{"compound": "Mg3Zn3S4Te2", "space_group": "P3m1", "method": "DFT (LDA)", "remark": "doubtful: the cell isn't fully relaxed", "cell volume (12 atoms) [Å³]": 280.5, "volume per atom [Å³]": 23.37}